Calculated properties

According to PET-OMAD-S (machine-learned potential), Zr6Al2GaC3 [C2/m, No. 12] (ε_biax = -2% in the (001) plane) (remark: without LO-TO splitting) has a highest zone-center phonon of 623 cm⁻¹.

At the r2SCAN+rVV10 level, K2Sn2S5 [C2/c] (remark: without LO-TO splitting) shows a highest zone-center phonon of 360 cm⁻¹.